[DFT-r2SCAN] glassy Co–Hf–Ni–Al (67 at.% Co, 19 at.% Hf, 9 at.% Ni and 5 at.% Al) (remark: a learned potential made the glass): dens. = 10.324 g/cm^3, formation energy = -0.101 eV atom⁻¹
[DFT-r2SCAN] CaCu5Ga7 in Imm2, No. 44: crystallographic density Dx = 7.29 g/cm^3, ΔE vs. competing phases = 19 meV atom⁻¹, atomisation energy per atom = 3.41 eV atom⁻¹, total DOS at the Fermi energy = 0.27 per eV per atom
[DFT-r2SCAN] Sr7Pt3 in P6_3mc, No. 186: crystallographic density Dx = 5.69 g/cm^3, ΔE vs. competing phases = 26 meV atom⁻¹, atomisation energy per atom = 3.60 eV atom⁻¹, total DOS at the Fermi energy = 0.44 per eV per atom
[optB86b-vdW] MgHf in P4/nmm: crystallographic density Dx = 7.59 g/cm^3, ΔE vs. competing phases = 5 meV atom⁻¹, total DOS at the Fermi energy = 0.51 per eV per atom